Simulation summary

According to BLYP+SOC, IrNiZnZr (space group F-43m, #216) (at the lattice parameters of MgZrIrNi) has a density of states within about 0.2 eV of the Fermi energy of 0.685 states/eV per atom. At the HISS level, BaPRu (space group P4/nmm, #129) (at the lattice parameters of SrRuP) shows a density of states within about 0.2 eV of the Fermi energy of 0.559 states/eV per atom. At the DFT-PBEsol level, ZrPt5Cu2 (space group I4/mmm) shows a density of states within about 0.2 eV of the Fermi energy of 0.497 states/eV per atom, a Voigt–Reuss–Hill shear modulus of 88.58 GPa, a Young's modulus (Voigt–Reuss–Hill average) of 236.1 GPa, a single-crystal elastic constant C11 of 342.3 GPa, a single-crystal elastic constant C12 of 164.9 GPa and a single-crystal elastic constant C13 of 207.1 GPa. According to DFT (r2SCAN), Cu5Rh (space group P-3m1, #164) has a density of states within about 0.2 eV of the Fermi energy of 0.529 states/eV per atom. At the rev-vdW-DF2 level, AgNiTi4 (space group P4/mmm, #123) (+2% (110) biaxial strain) shows a density of states within about 0.2 eV of the Fermi energy of 0.772 states/eV per atom. According to HSEsol, BaNiPdP4 (space group I-4m2) (-1% uniaxial strain along [100]) has a density of states within about 0.2 eV of the Fermi energy of 0.232 states/eV per atom, an E_strained − E_unstrained of 0.503 meV/atom and a uniaxial stress (+ tensile, − compressive) of -0.648 GPa. According to MS1, BaPtSiSn2 (space group I4mm, #107) has a density of states within about 0.2 eV of the Fermi energy of 0.291 states/eV per atom. According to rMS-RPBEl, CuIn (space group P6_3/mmc, #194) (uniaxially strained by +3% along [1-100]) has a density of states within about 0.2 eV of the Fermi energy of 0.424 states/eV per atom, a ⟨v_F⟩ of 10.51 10⁵ m/s, an E_strained − E_unstrained of 1.747 meV/atom and a uniaxial stress (+ tensile, − compressive) of 1.242 GPa.